Calculated properties

compound; functional; result
MgS0.1875Se0.8125/CdSe0.625Te0.375 interface grown on ZnTe(001); HSE06+SOC; "electron barrier from the first layer into the second -1.070 eV; hole barrier from the first layer into the second -1.268 eV; calculated first layer's gap 3.405 eV; calculated second layer's gap 1.067 eV"
In0.125Al0.625Ga0.25N/In0.25Ga0.75N interface grown on GaN(0001); HSE06+SOC; "electron barrier from the first layer into the second -1.004 eV; calculated first layer's gap 3.817 eV; calculated second layer's gap 2.295 eV"